DFT results

* UOI (space group P4/nmm): r2SCAN+D4 unit cell volume 152.0 Å³, number of atoms in the cell 6
* rhombohedral CaIn2Te2Se2 (space group No. 166): HSE06+D3 unit cell volume (hexagonal axes) 663.0 Å³, number of atoms in the cell 21
* tetragonal TaPd5Zn4 (space group No. 123): PBEsol unit cell volume 141.3 Å³, number of formula units Z 1, volume per atom 14.13 Å³
* monoclinic In3NPAs (space group No. 8): PBEsol unit cell volume 542.1 Å³, number of formula units Z 4, volume per atom 22.59 Å³
* tetragonal RhBe3 (space group No. 139): r2SCAN unit cell volume (8 atoms) 76.00 Å³
* cubic Ba2NiSeO6 (space group No. 225): PET-OMat-S (machine-learned potential) (remark: not the ground state) unit cell volume (Z = 4) 523.6 Å³
* orthorhombic Sc2Mn3Zn4 (space group No. 69): HSE06 unit cell volume 523.0 Å³, number of formula units Z 4
* trigonal Li2HfAs2 (space group No. 164): r2SCAN+rVV10 unit cell volume 90.75 Å³, number of formula units Z 1
* tetragonal RuIn2 (space group No. 123): GAM unit cell volume 67.03 Å³, number of formula units Z 1
* monoclinic Na2Ti3O7 (space group No. 11): r2SCAN unit cell volume (24 atoms) 289.0 Å³
* Fe10Si6C (space group P-31m): PBE unit cell volume (17 atoms) 183.9 Å³
* Zr7C6 (space group R-3): PBEsol unit cell volume (hexagonal axes, Z = 3) 537.0 Å³
* ilmenite-type CuVO3 (space group No. 148): SCAN unit cell volume (hexagonal axes, Z = 6) 295.0 Å³
* ST12 Si: TPSS unit cell volume 216.5 Å³, number of atoms in the cell 12
* cubic SrCaSc4O8 (space group No. 216): rigid-ion Morse (force field) unit cell volume 781.7 Å³, number of atoms in the cell 56
* TaV3Pd4 (space group Pmm2): r2SCAN unit cell volume 118.2 Å³, number of formula units Z 1
* tetragonal TiZrSn2P2 (space group No. 99): PET-MAD-S 1.6 (machine-learned potential) unit cell volume 119.6 Å³, number of formula units Z 1
* cubic Te (space group No. 221): PET-OMAD-S (machine-learned potential) unit cell volume 31.13 Å³, number of atoms in the cell 1
* rhombohedral SiGe (space group No. 160): PBE unit cell volume (hexagonal axes) 530.0 Å³, number of formula units Z 12
* rhombohedral Nb2CSe2 (space group No. 166): r2SCAN+rVV10 unit cell volume (hexagonal axes, 15 atoms) 258.3 Å³
* tetragonal Co2B (space group No. 140): HSE06 unit cell volume (12 atoms) 104.1 Å³
* K4GaI5 (space group I4): MACE-MPA-0 (machine-learned potential) unit cell volume 898.8 Å³, number of atoms in the cell 20
* orthorhombic Ti2TaB4 (space group No. 44): r2SCAN unit cell volume 138.0 Å³, number of atoms in the cell 14, volume per atom 9.860 Å³
* tetragonal Nb2Au3 (space group No. 139): PBEsol unit cell volume 169.7 Å³, number of atoms in the cell 10, volume per atom 16.97 Å³
* tetragonal BaAuAlGe2 (space group No. 107): PBEsol unit cell volume 220.8 Å³, number of atoms in the cell 10, volume per atom 22.08 Å³
* rhombohedral COSe (space group No. 160): rev-vdW-DF2 unit cell volume (hexagonal axes, 9 atoms) 205.5 Å³
* cubic SnPb3F8 (space group No. 221): PET-MAD-S 1.6 (machine-learned potential) unit cell volume (12 atoms) 205.1 Å³, volume per atom 17.09 Å³
* Ta2NbSi2 (space group P4/mbm): rMS-RPBEl unit cell volume 157.1 Å³, number of atoms in the cell 10
* monoclinic IrPtRh2 (space group No. 10): r2SCAN+SOC unit cell volume (4 atoms) 56.95 Å³
* rhombohedral Nb3V3As2 (space group No. 155): PBEsol unit cell volume (hexagonal axes, 24 atoms) 352.0 Å³
* hcp Y (space group P63/mmc): PET-OMAD-S (machine-learned potential) unit cell volume (2 atoms) 62.65 Å³
* hexagonal NbPtSi (space group No. 186): r2SCAN unit cell volume (Z = 2) 93.20 Å³, volume per atom 15.53 Å³